Computed values

Within r2SCAN, amorphous tin gallium zinc oxide (Sn0.51Ga0.38Zn0.11O1.7) (remark: a learned potential made the glass) is found to have a static dielectric constant of 12.979. Within r2SCAN, a-(Ge0.22Te0.78)O2 (remark: a learned potential made the glass) is found to have a static dielectric constant of 16.393.